crystal & space group & functional & phonon energy at which the cumulative resistivity at 77 K reaches 50% of its total [meV] \\
\hline
Au$_{2}$In$_{3}$Mg$_{3}$Rh & No. 189 & DFT (r2SCAN) & 6.6 \\
CNZr$_{2}$ & No. 123 & DFT (r2SCAN) & 21 \\
Mg4Ir2GeSi & P-6m2 & PBEsol with spin–orbit coupling & 12 \\
divanadium phosphide & No. 62 & DFT (r2SCAN) & 21 \\
As$_{4}$Ta$_{5}$ & No. 87 & PBEsol with spin–orbit coupling & 15 \\
Nb4AlC3 & P63/mmc & DFT (r2SCAN) & 21 \\
testibiopalladite (PdSbTe) & - & DFT (r2SCAN) & 10 \\
PdSbSe & No. 198 & DFT (r2SCAN) & 12 \\
La3In4Ge & I4/mcm & DFT (r2SCAN) & 8.5 \\
SrZnBi2 & I4/mmm & PBEsol with spin–orbit coupling & 6.7 \\